DFT results

cubic CrFeAs in F-43m by r²SCAN -> ρ_calc 6.67 g/cm3, energy above the convex hull of competing phases 225 meV atom⁻¹, atomisation energy per atom 3.72 eV atom⁻¹, density of states at the Fermi energy 0.44 per eV per atom